Compound, Symmetry, Theory, Shear modulus [GPa], Young's modulus [GPa], Poisson ratio, Density [g/cm³], Hydrostatic bulk modulus [GPa], Universal anisotropy index
La2GeMoO8, I-4, r2SCAN, 33.0, 91.4, 0.38, 5.82, 131, 3.3